orthorhombic HgZn₄STe₄ in No. 22 was studied in optPBE-vdW, where its unit cell volume equals 1168 Å³, its number of formula units Z equals 4 and its volume per atom equals 29.20 Å³. tetragonal niobium arsenide in No. 109 was studied in PET-OMat-S+D3(BJ) (machine-learned potential), where its unit cell volume (Z = 4) equals 138.0 Å³. Within HSE06 hybrid DFT, orthorhombic Sr₂CuS₃ in No. 71 is found to have a unit cell volume of 283.7 Å³ and a number of atoms in the cell of 12. Within MACE-MPA-0 (machine-learned potential), cubic CdBi₃N in No. 221 is found to have a unit cell volume (Z = 1) of 126.6 Å³ and a volume per atom of 25.32 Å³. Within r2SCAN meta-GGA, pyrite-type rhodium diselenide in No. 205 is found to have a unit cell volume of 222.0 Å³ and a number of formula units Z of 4. monoclinic NaIn₂I₂Cl in No. 15 was studied in PET-OMat-S (machine-learned potential), where its unit cell volume equals 856.2 Å³ and its number of atoms in the cell equals 24. Within PET-MAD-S 1.6 (machine-learned potential), trigonal AuCuSnBi in No. 156 is found to have a unit cell volume (4 atoms) of 88.35 Å³ and a volume per atom of 22.09 Å³. Within DFT-LDA, GaBNP in Pmc21 is found to have a unit cell volume (8 atoms) of 92.95 Å³. Within MACE-MPA-0 (machine-learned potential), monoclinic TiMo₃W₂PtAl in No. 6 is found to have a unit cell volume of 125.5 Å³ and a number of atoms in the cell of 8. Within r2SCAN+rVV10, tetragonal ordered ZnSe₀.₈S₀.₂ in No. 82 is found to have a unit cell volume of 436.0 Å³ and a number of atoms in the cell of 20. rhombohedral Zn₄Sn₂SiGeO₁₂ in No. 146 was studied in rigid-ion Morse (force field), where its unit cell volume (hexagonal axes) equals 602.4 Å³ and its number of atoms in the cell equals 60. Within DFT-LDA, hexagonal TaAl₅ in No. 182 is found to have a unit cell volume (12 atoms) of 187.6 Å³. Sr5SSe4 in I4/mmm was studied in DFT (PBEsol), where its unit cell volume (20 atoms) equals 582.3 Å³. Within r2SCAN+rVV10, triclinic Rb₂CeCuCl₈ in No. 2 is found to have a unit cell volume (12 atoms) of 362.3 Å³ and a volume per atom of 30.19 Å³. trigonal BaMg₂P₂O₈ in No. 147 was studied in DFT (PBEsol), where its unit cell volume (13 atoms) equals 198.3 Å³. jeppeite (K2Ti6O13) in C2/m was studied in HSEsol, where its unit cell volume equals 517.4 Å³ and its number of formula units Z equals 2. Within DFT (PBE), orthorhombic Pr₃Co₄Al₄ in No. 63 is found to have a unit cell volume (Z = 4) of 834.7 Å³ and a volume per atom of 18.97 Å³. Within r2SCAN meta-GGA, rhombohedral Ti₂NiBe₃ in No. 166 is found to have a unit cell volume (hexagonal axes, Z = 3) of 203.9 Å³. cubic sodium in No. 229 was studied in optB86b-vdW, where its unit cell volume (2 atoms) equals 72.98 Å³ and its volume per atom equals 36.49 Å³. Within r2SCAN meta-GGA, Heusler Ni₂TaGa is found to have a unit cell volume (Z = 4) of 207.7 Å³. Within rigid-ion Morse (force field), Ba3SrZr4O12 in Pm (remark: doubtful) is found to have a unit cell volume of 293.6 Å³ and a number of formula units Z of 1. Within r2SCAN meta-GGA, rhombohedral NaScAg₂Cl₆ in No. 146 is found to have a unit cell volume (hexagonal axes, 30 atoms) of 714.6 Å³. Within r2SCAN meta-GGA, tetragonal Ta₄CoGe in No. 97 is found to have a unit cell volume of 192.4 Å³ and a number of atoms in the cell of 12. orthorhombic Cs₄Ag₂AsSb in No. 38 was studied in r2SCAN meta-GGA, where its unit cell volume equals 638.4 Å³ and its number of formula units Z equals 2.